DFT-r2SCAN gives SnSb4O12 (I4/mmm) an electronic permittivity of 4.15, an ionic permittivity of 7.79, a refractive index of 2.04, a birefringence of 0.090, a reflectance below the gap of 0.117 and an electronic polarisability of 26.5 Å³ per formula unit.
r²SCAN+rVV10 with HSE06 band edges gives a film of BiGaO3 (001) (Pcca) on La2Si2O7 (011) (P21/c) a valence offset (film less substrate) of 0.06 eV and a conduction offset (film less substrate) of -3.95 eV.